DFT results

- Au3Mg2Y (space group P-3m1, No. 164): r2SCAN meta-GGA energy above hull 19 meV/atom, cohesive energy 3.70 eV/atom, states at Fermi level 0.41 per eV per atom, unenhanced Sommerfeld coefficient 5.82 mJ/(mol K²), density 10.21 g/cm³, formation energy with spin-orbit coupling -0.747 eV/atom